Calculated properties

Formula; Symmetry; Theory; Result
CaLaRh; No. 166; r²SCAN+rVV10; "elastic constant C11 54.0 GPa; elastic constant C12 27.7 GPa; elastic constant C13 21.5 GPa; elastic constant C33 28.3 GPa; elastic constant C44 10.6 GPa; elastic constant C14 3.8 GPa"
Mg2Zn3Sn; No. 194; r2SCAN; "elastic constant C11 132 GPa; elastic constant C12 41.5 GPa; elastic constant C13 33.3 GPa; elastic constant C33 62.2 GPa; elastic constant C44 16.3 GPa"
Mg2Cd2Te3Se; No. 5; r²SCAN+rVV10 and r²SCAN; "elastic constant C11 62.2 GPa; elastic constant C12 38.0 GPa; elastic constant C13 30.2 GPa; elastic constant C22 53.8 GPa; elastic constant C23 37.5 GPa; elastic constant C33 60.6 GPa"
(O2)Mn2F9; No. 15; r²SCAN+U+rVV10; elastic constant C46 -0.2 GPa